Computed values

Sc2Fe5C4 (space group Fmmm) by hybrid DFT (HSE06) => calculated electronic band gap 0.00 eV
IrPtCuGa (space group F-43m) by DFT (r2SCAN) => enthalpy of formation -0.33 eV/atom
BaW2O6(TeO3) (space group Pnma) by DFT (r2SCAN) => enthalpy of formation -2.29 eV/atom
LiInSe2 (LISe) (space group Pna2_1) by r2SCAN+rVV10 => enthalpy of formation -1.03 eV/atom
La2Ir3AuSn4 (space group P-4m2) by DFT (r2SCAN) => La 5d partial density of states at the Fermi level per eV per La atom 0.67, La 4f partial density of states at the Fermi level per eV per La atom 0.077, Ir 5d partial density of states at the Fermi level per eV per Ir atom 0.62, Au 5d partial density of states at the Fermi level per eV per Au atom 0.13, Sn 5s partial density of states at the Fermi level per eV per Sn atom 0.029, Sn 5p partial density of states at the Fermi level per eV per Sn atom 0.37
ScGeIO6 (space group P312) by DFT (PBEsol) (remark: doubtful: two programs disagree under PBEsol) => reflectivity R(λ = 589 nm) 12.16 %, n at 589 nm 2.042, optical extinction coefficient at a wavelength of 589 nm 0.209, n at 193 nm 2.448
SnIrTe (space group P21/c), (100) surface by DFT (r2SCAN) => surface formation energy 0.94 J m-2
Ga2AlB5N8 (space group R3m), C substituting for N (site 6 of 8), 12.5% C by TASK => calculated largest gap near E_F 0.379 eV, calculated E_gap (HOMO-LUMO) 0.000 eV
K2AgAuTe2 (space group P-6m2), at 300 K by r2SCAN+rVV10 => κ_L ∥ a (within one 100 nm grain) 1.0 W/(m·K), lattice thermal conductivity along the b axis within a single 100 nm grain 1.0 W/(m·K), c-axis lattice thermal conductivity of a single 100 nm grain 0.34 W/(m·K)
CsPbI3 (caesium lead iodide) (space group Cmcm), under biaxial strain of +0.8% in the (001) plane by B3LYP => calculated electronic band gap 3.49 eV
film of orthorhombic Si2N2O(110) on hexagonal AlN(11-20) by r2SCAN+rVV10 => work of interfacial separation 3.41 J m-2, shortest nearest-neighbor distance across the interface 1.72 angstrom, interfacial dipole 0.287 eV
Fe3In (space group Pmmn) by DFT (r2SCAN) => crystallographic density D_x 8.25 g/cm^3, E_hull (compound itself excluded from the hull) 134 meV atom⁻¹, E_coh 3.96 eV/atom, D(E_F) 0.52 per eV per atom